## SrBi₂SnO₆ in R3, #146, 4 GPa
hybrid DFT (HSE06) results
computed energy gap: 4.08 eV

## WFe₂Ni in P4/mmm, #123, +1.6% biaxial strain parallel to (001)
PBEsol+DMFT results
computed energy gap: 0.00 eV

## In₄Sb₃As in I-42m, #121
HSEsol results
computed energy gap: 0.32 eV

## B19 WIr in Pmma, #51, uniaxial [001] strain of +2.4%, laterally clamped
DFT (PBEsol) results
computed energy gap: 0.00 eV